| formula | symmetry | case | theory | threshold energy for strong absorption (10 per micrometer) [eV] | optical reflectivity at a wavelength of 589 nm [%] | index of refraction at 589 nm | imaginary refractive index (589 nm) | index of refraction at 193 nm | imaginary refractive index (193 nm) |
|---|---|---|---|---|---|---|---|---|---|
| LuGaCl$_6$ (lutetium gallium chloride) | #5 | in the unit cell of InGaCl$_6$ | TM | 4.185 | 10.63 | 1.968 | 0.000 | 2.392 | 0.727 |
| Li$_2$AgAsSeS$_3$ | #8 | - | HSEsol | 2.609 | 23.45 | 2.878 | 0.000 | 1.844 | 0.997 |
| Sr2Ca2Bi2Se | I4/mmm | at 2 GPa | DFT (PBEsol) | 1.254 | 42.87 | 3.939 | 1.784 | 0.919 | 1.419 |
| ScInN$_2$ (scandium indium nitride) | #65 | m/n superlattice, m = 1, n = 1 | evGW@r2SCAN | 3.907 | 17.48 | 2.437 | 0.000 | 2.950 | 1.951 |
| GaAlTe$_3$ (gallium aluminum telluride) | #36 | - | rev-vdW-DF2 | 1.702 | 42.14 | 4.418 | 1.091 | 1.077 | 2.421 |
| NaCd2InS4 | Amm2 | - | MVS | 3.658 | 14.84 | 2.251 | 0.071 | 2.308 | 1.361 |
| Al3GaN4 | Pm-3m | - | TASK | 7.017 | 13.51 | 2.162 | 0.000 | 2.631 | 0.049 |
| CN$_2$OSe$_2$ | #19 | - | N12-SX | 2.415 | 21.40 | 2.722 | 0.011 | 1.728 | 1.131 |
| Rb$_2$PbCd$_2$Se$_4$ (rubidium lead cadmium selenide) | #12 | pressurized to 2 GPa | DFT (PBEsol) | 2.474 | 29.21 | 3.338 | 0.204 | 1.518 | 1.955 |
| AlSCl | #160 | - | rev-vdW-DF2 | 4.764 | 13.56 | 2.166 | 0.000 | 2.237 | 1.620 |